Computed values

orthorhombic SnHf<sub>2</sub> in Fmmm, #69
functional: optB88-vdW
volume of the conventional unit cell: 266.8 Å³
number of formula units Z: 4

trigonal AlGa<sub>3</sub>As<sub>4</sub> in P3m1, #156
functional: PET-OMat-S (machine-learned potential)
volume of the conventional unit cell: 189.9 Å³
number of formula units Z: 1

monoclinic PtCa<sub>2</sub>As<sub>2</sub> in C2/m, #12
functional: PET-OMat-S (machine-learned potential)
volume of the conventional unit cell (Z = 4): 461.0 Å³

orthorhombic AuIrLi<sub>2</sub> in Imm2, #44
functional: r2SCAN
volume of the conventional unit cell: 113.2 Å³
number of formula units Z: 2

monoclinic Ce<sub>2</sub>LaRb<sub>3</sub>S<sub>6</sub> in C2/m, #12
functional: r2SCAN+rVV10
volume of the conventional unit cell: 716.4 Å³
number of formula units Z: 2
volume per atom: 29.85 Å³

rhombohedral SnBa<sub>3</sub>S<sub>4</sub> in R3m, #160
functional: r2SCAN+rVV10
volume of the conventional unit cell (hexagonal axes, Z = 3): 752.6 Å³
volume per atom: 31.36 Å³

AlGaS2Se in Cm
functional: BEEF-vdW
volume of the conventional unit cell (Z = 2): 237.5 Å³
volume per atom: 23.75 Å³

TiZrWN3 in P-6
functional: PBEsol
volume of the conventional unit cell (Z = 1): 62.71 Å³

tetragonal Be<sub>3</sub>P<sub>2</sub> in P-4m2, #115
functional: r2SCAN
volume of the conventional unit cell (5 atoms): 65.65 Å³

W5Mo in Cmmm
functional: r2SCAN
volume of the conventional unit cell: 190.4 Å³
number of formula units Z: 2
volume per atom: 15.87 Å³

trigonal LuY<sub>2</sub>LaO<sub>6</sub> in P3m1, #156
functional: LDA
volume of the conventional unit cell: 133.8 Å³
number of formula units Z: 1

triclinic LiBr<sub>2</sub> in P-1, #2
functional: r2SCAN
volume of the conventional unit cell (Z = 2): 171.3 Å³